- Zr$_{2}$Ir$_{5}$Si$_{3}$ (Cmc2$_{1}$): r²SCAN energy above hull 87 meV/atom, cohesive energy 7.04 eV/atom, states at Fermi level 0.35 per eV per atom, unenhanced Sommerfeld coefficient 8.4 mJ/(mol K²), density 13.49 g/cm³, formation energy with spin-orbit coupling -0.920 eV/atom
- Sr$_{2}$Ir$_{2}$Ge$_{2}$B (C2/m): r²SCAN energy above hull 0.0 meV/atom, cohesive energy 5.29 eV/atom, states at Fermi level 0.29 per eV per atom, unenhanced Sommerfeld coefficient 4.83 mJ/(mol K²), density 8.10 g/cm³, formation energy with spin-orbit coupling -0.738 eV/atom
- Nb14S5 (Pnma): r²SCAN energy above hull 0.0 meV/atom, cohesive energy 6.17 eV/atom, states at Fermi level 0.50 per eV per atom, unenhanced Sommerfeld coefficient 22.4 mJ/(mol K²), density 7.76 g/cm³
- Ti$_{4}$InC$_{2}$O (P$\bar{6}$m2): PBEsol+DMFT electronic heat capacity coefficient γ 8.416 mJ/(mol K²)
- SrMg$_{9}$Pd$_{3}$ (C2/m): r²SCAN energy above hull 41 meV/atom, cohesive energy 2.63 eV/atom, states at Fermi level 0.42 per eV per atom, unenhanced Sommerfeld coefficient 12.7 mJ/(mol K²), density 3.84 g/cm³
- L12 TiIr$_{3}$: PBEsol+DMFT electronic heat capacity coefficient γ 6.760 mJ/(mol K²)
- Cu3TaTe4 (P-43m): r2SCAN+rVV10 vibrational entropy (50 K) 48.8 J/(mol K), vibrational entropy (100 K) 128.0 J/(mol K), vibrational entropy (200 K) 244.0 J/(mol K), vibrational entropy (298 K) 318.4 J/(mol K), vibrational entropy (600 K) 455.2 J/(mol K), vibrational entropy (1000 K) 556.8 J/(mol K)
- LaPtSbO$_{6}$ (P312): r²SCAN vibrational entropy (50 K) 15.3 J/(mol K), vibrational entropy (100 K) 48.6 J/(mol K), vibrational entropy (200 K) 117.9 J/(mol K), vibrational entropy (298 K) 178.2 J/(mol K), vibrational entropy (600 K) 311.4 J/(mol K), vibrational entropy (1000 K) 420.3 J/(mol K)
- Rh$_{4}$Zn$_{2}$GaSn (P4/mmm): r²SCAN energy above hull 0.0 meV/atom, cohesive energy 4.46 eV/atom, states at Fermi level 0.16 per eV per atom, unenhanced Sommerfeld coefficient 3.04 mJ/(mol K²), density 10.74 g/cm³, formation energy with spin-orbit coupling -0.604 eV/atom
- melt-quenched amorphous Al$_{2}$O$_{3}$–HfO$_{2}$–La$_{2}$O$_{3}$ (43.2 mol% Al$_{2}$O$_{3}$, 40 mol% HfO$_{2}$, 16.8 mol% La$_{2}$O$_{3}$): r2SCAN+rVV10 (remark: a learned potential made the glass) vibrational entropy at 300 K 2.15 k_B per atom, zero-point energy 76.2 meV/atom
- Ag3Sn with Fe on 9 of 18 Ag sites and Al on 2 of 6 Sn sites: r²SCAN (remark: it fails the test of stability) volume change on forming from the elements -4.55 %, heat of formation 0.0988 eV/atom, energy above competing phases 0.1529 eV/atom
- SrNiC (P4$_{2}$/mmc): PBEsol+DMFT electronic heat capacity coefficient γ 4.113 mJ/(mol K²)